- BP in P63/mmc: PBEsol cell volume V (Z = 2) 40.44 Å³
- Na2MnCl4 in Pbam: PBE unit-cell volume 325.9 Å³, number of formula units Z 2
- TiPdAg2 in Pmmn: r²SCAN unit-cell volume (8 atoms) 129.0 Å³
- Rb2MnGe2O6 in C2221: PBE+U cell volume V 781.0 Å³, number of formula units Z 4